Simulation summary

formula, space group, theory, result
SnGe3, P-4m2, revPBE, unit-cell volume (4 atoms) 110.0 Å³; volume per atom 27.50 Å³
1T-tantalum disulphide, P-3m1, optB88-vdW, unit cell volume (3 atoms) 59.01 Å³; volume per atom 19.67 Å³
Pb3HgSe4, P-43m, HSE06, volume of the conventional unit cell 299.2 Å³; number of atoms in the cell 8
Si2H2Cl4, P2_1/c, rVV10, unit cell volume 356.8 Å³; number of formula units Z 2
MgSn5O6, P4mm, r2SCAN+D3(BJ), unit-cell volume 207.5 Å³; number of atoms in the cell 12
Al8Y, I4/mmm, r2SCAN, cell volume 319.5 Å³; number of formula units Z 2; volume per atom 17.75 Å³
cubic perovskite cesium thallium trichloride, Fm-3m, LDA, volume of the conventional unit cell 1264 Å³; number of formula units Z 8
IrTlTe2, P-3m1, r2SCAN, volume of the conventional unit cell 111.4 Å³; number of atoms in the cell 4
GaAuK2I6, P4/mmm, SevenNet-0 (machine-learned potential), conventional cell volume (10 atoms) 395.6 Å³; volume per atom 39.56 Å³
Au4Pt2Ba, I4/mmm, r2SCAN, unit cell volume (Z = 2) 277.5 Å³
RbNaO2, Imm2, r2SCAN, unit cell volume 152.8 Å³; number of formula units Z 2
Ca3PCl3, Cmmm, r2SCAN, volume of the unit cell (14 atoms) 366.7 Å³
SnNS3, R-3, r2SCAN+rVV10, "cell volume (hexagonal axes, Z = 6) 599.4 Å³"
Pb2CsF5, I-4m2, PBE0, unit cell volume 355.8 Å³; number of atoms in the cell 16
GaAlB4, Immm, r2SCAN, volume of the unit cell 107.0 Å³; number of formula units Z 2
Al3PtTi2, Cmmm, PET-OMAD-S (machine-learned potential), unit cell volume (Z = 2) 181.4 Å³
chromium dinitride, P6_3/mmc, SOGGA11, cell volume V (6 atoms) 46.60 Å³
HfCaN2, Fd-3m, r2SCAN, unit cell volume (Z = 16) 828.8 Å³
Zn2CuBa, R3m, r2SCAN, "cell volume (hexagonal axes, 12 atoms) 281.7 Å³"
Sr2BaGeO5, I4/mcm, HSE06, unit cell volume 558.0 Å³; number of atoms in the cell 36
Ga2IBr, C2/m, PET-OMat-S+D3(BJ) (machine-learned potential), conventional cell volume 552.0 Å³; number of atoms in the cell 16
MnSc2Mg, P4/mmm, MACE-MPA-0 (machine-learned potential), cell volume 81.40 Å³; number of formula units Z 1
TaNb2, C2/m, MACE-MPA-0 (machine-learned potential), volume of the unit cell 109.8 Å³; number of formula units Z 2; volume per atom 18.30 Å³
YAgS2, P-421m, HSE06, unit cell volume 175.4 Å³; number of atoms in the cell 8